Calculated properties

Task: estimate the r²SCAN+D3(BJ) result for Sn4Te3S2Se3 (Cm).
Answer: cell volume V 673.0 Å³, number of atoms in the cell 24 and volume per atom 28.04 Å³

Q: What does MACE-MPA-0 (machine-learned potential) give for Au4Rb3CsO4 (Imm2)?
A: The cell volume V is 627.4 Å³ and the number of atoms in the cell is 24.

Task: estimate the PET-MAD-S 1.6 (machine-learned potential) result for IrCsS2 (P6_3/mmc).
Answer: cell volume V 179.5 Å³ and number of atoms in the cell 8

Q: What does PET-MAD-S 1.6+D3(BJ) (machine-learned potential) give for InNaH4 (Cmcm)?
A: The cell volume V (24 atoms) is 354.2 Å³.

Q: What does DFT-PBE give for K3P (P6_3/mmc)?
A: The cell volume V (8 atoms) is 287.8 Å³.

Task: estimate the DFT-r2SCAN result for Ga3LaO3 (Pmma).
Answer: cell volume V 249.5 Å³ and number of formula units Z 2

Q: What does MACE-MPA-0+D3(BJ) (machine-learned potential) give for Y2SeSCl2 (Pmm2)?
A: The cell volume V is 163.9 Å³ and the number of atoms in the cell is 6.

Q: What does r²SCAN+rVV10 give for ZrNBr (Pmmn)?
A: The cell volume V is 128.9 Å³ and the number of atoms in the cell is 6.

Task: estimate the optPBE-vdW result for IrCr2 (Fd-3m).
Answer: cell volume V 300.0 Å³ and number of formula units Z 8

Q: What does DFT-r2SCAN give for Cs2TeI6 (Fm-3m)?
A: The cell volume V (36 atoms) is 1687 Å³.

Task: estimate the DFT-r2SCAN result for MoVTiN3 (R3).
Answer: cell volume V (hexagonal axes) 168.1 Å³ and number of atoms in the cell 18

Q: What does DFT-r2SCAN give for Mo3Ga2C (P4132)?
A: The cell volume V (Z = 4) is 320.4 Å³ and the volume per atom is 13.35 Å³.